{"compound": "ordered BeGeAs0.5P1.5", "space_group": "No. 5", "system": "O on the As site (O_{As})", "method": "r2SCAN with HSE06 band edges", "remark": "further charges may be stable", "emission width at 300 K (hole capture at charge -1) [eV]": 0.34}
{"compound": "CdBe2Se3", "space_group": "No. 43", "system": "native Be interstitial (Be_{i})", "method": "r2SCAN with HSE06 band edges", "emission width at 300 K (hole capture at charge +1) [eV]": 0.56}